Calculated properties

Calculations on monoclinic NbNF2 (space group P21/c) with r²SCAN+rVV10 yield a unit cell volume of 188.6 Å³ and a number of atoms in the cell of 16.
With r²SCAN+rVV10, we obtain for TlAg3Te2 (space group P-1) a conventional cell volume of 315.6 Å³ and a number of formula units Z of 2.
Calculations on triclinic TlSeS2 (space group P1) with r²SCAN+rVV10 yield a unit cell volume (8 atoms) of 224.6 Å³.
With r²SCAN+rVV10, we obtain for tetragonal Y4HfRu (space group P4/mmm) a unit-cell volume (6 atoms) of 161.5 Å³.
Calculations on monoclinic Cs3InSb2 (space group C2/m) with r²SCAN+rVV10 yield a conventional cell volume (48 atoms) of 2109 Å³.
With r²SCAN, we obtain for Hf2TiN4 (space group P63/mmc) a unit cell volume of 165.8 Å³ and a number of formula units Z of 2.
With rev-vdW-DF2, we obtain for tetragonal AgIn5Se8 (space group P-42m) a conventional cell volume (14 atoms) of 400.7 Å³ and a volume per atom of 28.62 Å³.
Calculations on trigonal Mg3Cd3SeTe5 (space group P3m1) with r²SCAN+D4+SOC yield a volume of the unit cell of 394.8 Å³ and a number of atoms in the cell of 12.